## rocksalt NSc
PBE results
conventional cell volume (Z = 4): 91.75 Å³

## Ni3O16Zn10 (space group Cmce)
r²SCAN+U results
unit-cell volume (Z = 4): 1160 Å³

## FeRuCo16 (space group C2/m)
PBEsol results
unit cell volume (36 atoms): 383.8 Å³

## TiTaNbN3 (space group C2/c)
r2SCAN results
unit cell volume: 248.4 Å³
number of atoms in the cell: 24

## BeMgSe2 (space group P-4m2)
r²SCAN+rVV10 results
cell volume V: 85.12 Å³
number of atoms in the cell: 4
volume per atom: 21.28 Å³

## MgZnGeTe3 (space group R3m)
r²SCAN+rVV10 results
unit-cell volume (hexagonal axes): 535.5 Å³
number of atoms in the cell: 18
volume per atom: 29.75 Å³

## CoFeMn2NiPd (space group I4mm)
SevenNet-l3i5 (machine-learned potential) results
remark: doubtful: it relaxed to a cell whose proportions differ from the given one's by over 8%
volume of the conventional unit cell (24 atoms): 308.9 Å³

## SbTi2 (space group I4/mmm)
r2SCAN results
unit cell volume (Z = 4): 226.8 Å³
volume per atom: 18.90 Å³